Crystal	Space group	System	Theory	50% thermal conductivity accumulation frequency [cm-1]	90% thermal conductivity accumulation frequency [cm-1]
YMnAlS$_{4}$	Imma, no. 74	temperature: 600 K	r2SCAN	44	141
ZnTi(BO$_{3}$)$_{2}$	P2$_{1}$/c, no. 14	temperature: 600 K	r2SCAN	105	494
Ba$_{2}$ScHO$_{3}$	I4mm, no. 107	temperature: 600 K	r2SCAN	48	328
ZnSnAsP	R3m, no. 160	temperature: 600 K	r2SCAN	44	88
Zn$_{3}$Ga$_{2}$Cr$_{12}$S$_{24}$	I$\bar{4}$m2, no. 119	temperature: 600 K	r2SCAN	58	96
FeCO3	C2/c	at 300 K	r2SCAN+U	106	226
Sr$_{2}$CaAs$_{2}$	Ibam, no. 72	temperature: 300 K	r2SCAN+rVV10	63	195
La$_{2}$ScCrS$_{6}$	P2$_{1}$/c, no. 14	temperature: 600 K	r2SCAN	47	193
Ba$_{2}$GeAs$_{2}$	P2$_{1}$/c, no. 14	temperature: 300 K	r2SCAN+rVV10	33	80
Na4TiO4	P-1	at 600 K	r2SCAN	64	192
Ac$_{2}$SiI$_{2}$	R$\bar{3}$m, no. 166	temperature: 300 K	r2SCAN+rVV10	35	89
CoPtF$_{6}$	P$\bar{3}$1c, no. 163	temperature: 600 K	r2SCAN+U	54	160
Sr$_{9}$Cu$_{2}$Zn$_{4}$O$_{14}$	C2/m, no. 12	temperature: 300 K	r2SCAN	52	134
Cs$_{3}$AlTe$_{3}$	P2$_{1}$/c, no. 14	temperature: 300 K	r2SCAN+rVV10	16	66
CuZnRhO4	Imma	at 600 K	r2SCAN	63	165
monoclinic Ca2RuSbO6	P21/c, monoclinic	300 K	r2SCAN	81	206
Mg3TeO6	R3	at 300 K	r2SCAN	87	179
scandium sesquisulfide (Sc$_{2}$S$_{3}$)	Fddd, no. 70	temperature: 600 K	r2SCAN	63	153
SrFeP$_{2}$O$_{7}$	P2$_{1}$/c, no. 14	temperature: 600 K	r2SCAN+U	54	169
Li2CaSiO4	I-42m	at 300 K	r2SCAN	115	293
Sc$_{4}$Se$_{5}$S	C2/m, no. 12	temperature: 600 K	r2SCAN	48	122
NiAs-type magnesium telluride	P6$_{3}$/mmc, no. 194	temperature: 300 K	r2SCAN+rVV10	59	110
CdGa$_{2}$SnAs$_{4}$	I$\bar{4}$2m, no. 121	temperature: 300 K	r2SCAN+rVV10	37	103
KGdW2O8	C2/c	at 300 K	r2SCAN	54	385